{"compound": "BaHOBr", "space_group": "P63mc", "method": "r2SCAN meta-GGA", "remark": "without LO-TO splitting", "highest-frequency Γ mode without LO–TO splitting [cm⁻¹]": 3750}
{"compound": "Rb2Ag2HfS4", "space_group": "C222", "method": "r2SCAN meta-GGA", "remark": "without LO-TO splitting", "highest-frequency Γ mode without LO–TO splitting [cm⁻¹]": 368}